Calculated properties

With DFT-r2SCAN, we obtain for amorphous Si67Al21Zr12 oxynitride with 64% N (remark: a learned potential made the glass) a static k value of 9.569.
With DFT-r2SCAN, we obtain for amorphous Si54B28Ca18 oxide (remark: a learned potential made the glass) a static k value of 5.486.
Calculations on amorphous (TiO2)0.613(SiO2)0.312(Ta2O5)0.075 with DFT-r2SCAN (remark: a learned potential made the glass) yield a static k value of 14.981.
Calculations on amorphous (Al2O3)0.379(SiO2)0.621 with DFT-r2SCAN (remark: a learned potential made the glass) yield a static k value of 6.276.
With DFT-r2SCAN, we obtain for amorphous In2O3-Ga2O3 (molar ratio 77:23) (remark: a learned potential made the glass) a static k value of 16.141.
Calculations on amorphous (ZnO)0.75(SnO2)0.16(ZrO2)0.09 with DFT-r2SCAN (remark: a learned potential made the glass) yield a static k value of 15.230.
With DFT-r2SCAN, we obtain for amorphous Si78B12Al10 oxynitride with 16% N (remark: a learned potential made the glass) a static k value of 4.444.
Calculations on amorphous (HfO2)0.718(Al2O3)0.147(ZrO2)0.106(Sc2O3)0.029 with DFT-r2SCAN (remark: a learned potential made the glass) yield a static k value of 17.754.
Calculations on amorphous Al0.56Hf0.44O1.59N0.08 with DFT-r2SCAN (remark: a learned potential made the glass) yield a static k value of 13.076.
Calculations on amorphous As38Ge32Se30 with DFT-r2SCAN (remark: a learned potential made the glass) yield a static k value of 15.746.
Calculations on amorphous (SiO2)0.547(SrO)0.4(B2O3)0.053 with DFT-r2SCAN (remark: a learned potential made the glass) yield a static k value of 7.697.
Calculations on amorphous Ta2O5–HfO2 (86.9 mol% Ta2O5, 13.1 mol% HfO2) with DFT-r2SCAN (remark: a learned potential made the glass) yield a static k value of 20.209.
Calculations on amorphous P12Ge11As9Se68 with DFT-r2SCAN (remark: a learned potential made the glass) yield a static k value of 10.343.
Calculations on amorphous (SiO2)0.795(Al2O3)0.205 with DFT-r2SCAN (remark: a learned potential made the glass) yield a static k value of 4.52.
Calculations on amorphous Al0.38Zr0.36Hf0.26O1.16N0.43 with DFT-r2SCAN (remark: a learned potential made the glass) yield a static k value of 20.591.
With DFT-r2SCAN, we obtain for amorphous ZnO–Ga2O3–In2O3 (65.8 mol% ZnO, 22.8 mol% Ga2O3, 11.4 mol% In2O3) (remark: a learned potential made the glass) a static k value of 13.616.
With DFT-r2SCAN, we obtain for amorphous (SiO2)0.773(P2O5)0.153(Y2O3)0.074 (remark: a learned potential made the glass) a static k value of 4.972.
With DFT-r2SCAN, we obtain for amorphous Si0.63Ca0.37O0.88N0.5 (remark: a learned potential made the glass) a static k value of 8.861.
Calculations on amorphous Hf73Ba27 oxynitride with 49% N with DFT-r2SCAN (remark: a learned potential made the glass) yield a static k value of 20.667.
Calculations on amorphous (SiO2)0.717(SrO)0.214(Al2O3)0.07 with DFT-r2SCAN (remark: a learned potential made the glass) yield a static k value of 6.360.
With DFT-r2SCAN, we obtain for amorphous Ta52Al35Zr13 oxide (remark: a learned potential made the glass) a static k value of 14.645.
Calculations on amorphous ZrO2-HfO2 (molar ratio 58:42) with DFT-r2SCAN (remark: a learned potential made the glass) yield a static k value of 23.322.
With DFT-r2SCAN, we obtain for amorphous (Ga2O3)0.258(SnO2)0.478(ZnO)0.264 (remark: a learned potential made the glass) a static k value of 13.9.
With DFT-r2SCAN, we obtain for amorphous Sn75Mg16Zn9 oxide (remark: a learned potential made the glass) a static k value of 13.945.
With DFT-r2SCAN, we obtain for amorphous (HfO2)0.758(La2O3)0.18(Al2O3)0.062 (remark: a learned potential made the glass) a static k value of 20.364.
Calculations on amorphous La68Si32 oxide with DFT-r2SCAN (remark: a learned potential made the glass) yield a static k value of 18.3.
With DFT-r2SCAN, we obtain for amorphous As9Se6S85 (at.%) (remark: a learned potential made the glass) a static k value of 5.218.
Calculations on amorphous Ge35Sb16Se49 (at.%) with DFT-r2SCAN (remark: a learned potential made the glass) yield a static k value of 21.173.
Calculations on amorphous Al0.63Hf0.25Si0.12O0.84N0.56 with DFT-r2SCAN (remark: a learned potential made the glass) yield a static k value of 12.151.
Calculations on amorphous Ge21As28Te21S30 (at.%) with DFT-r2SCAN (remark: a learned potential made the glass) yield a static k value of 12.629.
Calculations on amorphous (HfO2)0.633(TiO2)0.256(Y2O3)0.111 with DFT-r2SCAN (remark: a learned potential made the glass) yield a static k value of 21.748.
With DFT-r2SCAN, we obtain for amorphous Si83Ca17 oxynitride with 47% N (remark: a learned potential made the glass) a static k value of 7.959.